* TiNb5N6 [R32]: PET-MAD-S 1.6 (machine-learned potential) unit cell volume (hexagonal axes) 377.8 Å³, number of atoms in the cell 36
* Hf7C5Cl4 [P3m1]: r2SCAN meta-GGA volume of the conventional unit cell (16 atoms) 258.6 Å³, volume per atom 16.16 Å³
* Ac5Pd2O12 [C2/m]: r2SCAN meta-GGA volume of the unit cell (38 atoms) 633.8 Å³
* ScTlTe3 [Cmc2_1]: r2SCAN+rVV10 unit cell volume 665.6 Å³, number of formula units Z 4